{"formula": "Ca₂Ir₃ZnGe₄", "sg": "No. 115", "xc": "DFT-r2SCAN", "interband ε2 (0.5 eV)": 68, "interband ε2 (0.75 eV)": 64, "interband ε2 (1 eV)": 43, "interband ε2 (1.25 eV)": 32, "interband ε2 (1.5 eV)": 23, "interband ε2 (2 eV)": 8.7}